At the PET-OMAD-S (machine-learned potential) level, Hf2GaAl3 in R-3m shows a volume of the conventional unit cell (hexagonal axes, 18 atoms) of 300.8 Å³.